formula  space group  method  result
LiCuGa$_{2}$Se$_{4}$  I$\bar{4}$  r²SCAN+rVV10  unit cell volume (16 atoms) 353.6 Å³
ThIr$_{2}$BeB  I4mm  r²SCAN  conventional cell volume (10 atoms) 151.9 Å³
CdHg2ZnS4  I-42m  Stillinger-Weber (force field)  volume of the unit cell (16 atoms) 378.8 Å³
NaNCO  R3m  SevenNet-0 (machine-learned potential)  volume of the unit cell (hexagonal axes, 12 atoms) 176.8 Å³